compound, symmetry, case, theory, remark, result
Tl2Hg2Cd4Te7, P4_2nm, -, r²SCAN+rVV10, -, calculated band-gap energy 1.43 eV
Ba2MoF8, C2/m, -, r²SCAN+U and HSE06, has imaginary modes, optical permittivity ε_opt 2.21; refr. index 1.49; Δn 0.055; reflectance in the transparent region below the gap 0.038; αe 13.8 Å³ per formula unit; highest polar LO phonon frequency 654 1/cm
Nb2WMoCo8, P3m1, -, BEEF-vdW, "doubtful: a missing or small moment may come from starting with too little spin, or none", volume per atom 12.4 Å^3/atom
KBPO4F, Cc, at a temperature of 300 K, r²SCAN, -, third- to second-order force ratio F3/F2 in percent at classical thermal displacements 13; 4ph percentage of the scattering rate of heat-carrying modes 16; percentage of lattice thermal conductivity from wave-like tunnelling 10